Calculated properties

| Formula | Symmetry | Case | Method | Remark | Result |
|---|---|---|---|---|---|
| Sr2NBr | R-3m | at 600 K | r2SCAN | - | median heat-carrier MFP 6.2 nm; median speed of heat-carrying phonons 2.2 km/s; median lifetime of heat-carrying phonons 2.8 ps |
| cubic Rh7Si6Y4 | #229 | - | r2SCAN | - | distance between the nearest rhodium and silicon atoms 2.48 Å; distance between the nearest yttrium and rhodium atoms 2.92 Å |
| cubic O8Sr6Zr | #225 | O-site N, 24e site at (0.21, 0, 0), most favorable growth conditions for the defect | r2SCAN with HSE06 band edges | further charges may be stable | ΔEf(q = +3) with the Fermi energy at the VBM -1.85 eV; ΔEf(q = 0) with the Fermi energy at the VBM 1.98 eV; ΔEf(q = -1) with the Fermi energy at the VBM 4.41 eV |
| elpasolite-type AlF6H8N2Na | - | holes | HSE06 with spin–orbit coupling | The holes are so heavy that they may hop rather than move in bands, which the calculation assumes | highest power factor normalised by the relaxation time at room temperature 19 ×10¹⁰ W/(m K² s); highest power factor normalised by the relaxation time at 600 K 18 ×10¹⁰ W/(m K² s); highest power factor normalised by the relaxation time at 900 K 16 ×10¹⁰ W/(m K² s) |
| cubic GaIr2Mg | #225 | - | HSE06 | - | min. optical phonon freq. at Γ (imag. as negative) 154.7 1/cm |
| tetragonal GeMnSc | #139 | - | HSE06 | - | electronic density of states near the Fermi level (within about 0.2 eV) 0.360 states/eV per atom; spin polarisation in the vicinity of the Fermi level 12.30 %; largest single-site spin moment (m_max) 4.358 Bohr magnetons; energy per atom referenced to the P-62m structure 26.77 meV atom⁻¹ |
| Al2Ge2O7 | P21/c | (001) surface, ending in half a plane of O over O | r2SCAN | - | position of filled surface states above the valence band edge 0.94 eV; directionally averaged tensile surface stress 1.6 N/m |
| triclinic Al8Be8CoN24Si7 | #1 | - | r2SCAN | - | K0 219 GPa |
| monoclinic As2La6Se3Sn | #12 | - | r2SCAN+rVV10 | - | reflectivity at 450 nm 31 %; reflectivity at 550 nm 27 %; reflectivity at 633 nm 25 %; reflectivity at 650 nm 25 % |
| PtSe2 (0001) on top of LiCoO2 (0001) | - | - | r2SCAN+rVV10 with HSE06 band edges | this method failed a lab check: a barrier's change between two metals on one substrate | Schottky barrier height for electrons 2.51 eV; Schottky barrier height for holes 1.75 eV |
| Al2SeS | Cm | - | rev-vdW-DF2 | - | min. optical phonon freq. at Γ (imag. as negative) 138.1 1/cm |
| CaB2S4 | Pbcn | - | r2SCAN | - | effective mass of electrons 1.40 m_e |